Computed values

Calculations on Ni$_2$AuGa [No. 123] (under biaxial strain of +1.2% in the (001) plane) with HSE12s yield a frequency of the lowest Γ-point optical mode (negative values denote imaginary frequencies) of 95.93 cm^-1.

With MACE-MPA-0 (machine-learned potential), we obtain for LaRhP [I41md] (-2.4% uniaxial strain along [110], other dimensions held) a frequency of the lowest Γ-point optical mode (negative values denote imaginary frequencies) of 71.43 cm^-1.

With PET-OMAD-S (machine-learned potential), we obtain for Na3NbS2Se2 [Fmm2] a frequency of the lowest Γ-point optical mode (negative values denote imaginary frequencies) of 54.56 cm^-1.

Calculations on Na$_2$KPO$_4$ [No. 121] with MACE-MPA-0 (machine-learned potential) yield a frequency of the lowest Γ-point optical mode (negative values denote imaginary frequencies) of 95.31 cm^-1.